Al4BaO7 [C2/c, #15] | r²SCAN | vibrational entropy (50 K) 13 J/(mol K) | vibrational entropy (100 K) 48 J/(mol K) | vibrational entropy (200 K) 127 J/(mol K) | vibrational entropy (298 K) 198 J/(mol K) | vibrational entropy (600 K) 364 J/(mol K) | vibrational entropy (1000 K) 505 J/(mol K)
trinickel diborate kotoite (Ni3(BO3)2) | r2SCAN+U | vibrational entropy (50 K) 4 J/(mol K) | vibrational entropy (100 K) 29 J/(mol K) | vibrational entropy (200 K) 96 J/(mol K) | vibrational entropy (298 K) 158 J/(mol K) | vibrational entropy (600 K) 305 J/(mol K) | vibrational entropy (1000 K) 431 J/(mol K)
ZnP3O9 [Cc, #9] | r²SCAN | vibrational entropy (50 K) 20 J/(mol K) | vibrational entropy (100 K) 62 J/(mol K) | vibrational entropy (200 K) 151 J/(mol K) | vibrational entropy (298 K) 228 J/(mol K) | vibrational entropy (600 K) 400 J/(mol K) | vibrational entropy (1000 K) 550 J/(mol K)
B1 potassium fluoride (KF) | r²SCAN | vibrational entropy (50 K) 5.4 J/(mol K) | vibrational entropy (100 K) 20.8 J/(mol K) | vibrational entropy (200 K) 47.6 J/(mol K) | vibrational entropy (298 K) 65.8 J/(mol K) | vibrational entropy (600 K) 99.6 J/(mol K) | vibrational entropy (1000 K) 124.8 J/(mol K) [experiment: standard entropy = 66.57 J/(mol K) (298 K)]
ZnLa2S4 [Pnma, #62] | r2SCAN+rVV10 | vibrational entropy (50 K) 32.2 J/(mol K) | vibrational entropy (100 K) 86.1 J/(mol K) | vibrational entropy (200 K) 176.4 J/(mol K) | vibrational entropy (298 K) 238.7 J/(mol K) | vibrational entropy (600 K) 356.3 J/(mol K) | vibrational entropy (1000 K) 444.5 J/(mol K)
Ge2TeS [P21/m, #11] | r²SCAN | vibrational entropy (50 K) 30.4 J/(mol K) | vibrational entropy (100 K) 72.4 J/(mol K) | vibrational entropy (200 K) 130.8 J/(mol K) | vibrational entropy (298 K) 168.4 J/(mol K) | vibrational entropy (600 K) 236.8 J/(mol K) | vibrational entropy (1000 K) 287.2 J/(mol K)
MnZn3S4 [P3m1, #156] | r²SCAN | vibrational entropy (50 K) 25.6 J/(mol K) | vibrational entropy (100 K) 76.8 J/(mol K) | vibrational entropy (200 K) 169.6 J/(mol K) | vibrational entropy (298 K) 238.4 J/(mol K) | vibrational entropy (600 K) 370.4 J/(mol K) | vibrational entropy (1000 K) 470.4 J/(mol K)
ZrSe2S [P21/m, #11] | r2SCAN+rVV10 | vibrational entropy (50 K) 16.4 J/(mol K) | vibrational entropy (100 K) 46.4 J/(mol K) | vibrational entropy (200 K) 97.2 J/(mol K) | vibrational entropy (298 K) 132.8 J/(mol K) | vibrational entropy (600 K) 200.0 J/(mol K) | vibrational entropy (1000 K) 250.4 J/(mol K)